Q: What does EAM (force field) give for Ni2Cu5 in R-3m?
A: The volume of the conventional unit cell (hexagonal axes) is 243.7 Å³ and the number of atoms in the cell is 21.

Task: estimate the PET-OMat-S (machine-learned potential) result for tetragonal Ag<sub>8</sub>P in I4/mmm.
Answer: volume of the conventional unit cell (Z = 2) 316.9 Å³

Q: What does PBE+D3(BJ) give for trigonal HfTi<sub>4</sub>Se<sub>10</sub> in P-3m1?
A: The volume of the conventional unit cell is 318.1 Å³, the number of formula units Z is 1 and the volume per atom is 21.21 Å³.

Task: estimate the r2SCAN result for monoclinic Y<sub>5</sub>Co<sub>4</sub> in C2/m.
Answer: volume of the conventional unit cell (18 atoms) 394.2 Å³ and volume per atom 21.90 Å³

Q: What does r2SCAN0 give for orthorhombic Mo<sub>2</sub>C in Pbcn?
A: The volume of the conventional unit cell is 145.4 Å³ and the number of formula units Z is 4.

Q: What does r2SCAN+rVV10 give for orthorhombic Sr<sub>3</sub>AlAs<sub>3</sub> in Cmce?
A: The volume of the conventional unit cell is 1593 Å³ and the number of formula units Z is 8.

Task: estimate the r2SCAN result for tetragonal RaBaO<sub>2</sub> in P4/mmm.
Answer: volume of the conventional unit cell 89.76 Å³ and number of atoms in the cell 4

Task: estimate the PBEsol result for hexagonal CrN in P6<sub>3</sub>mc.
Answer: volume of the conventional unit cell (Z = 8) 126.0 Å³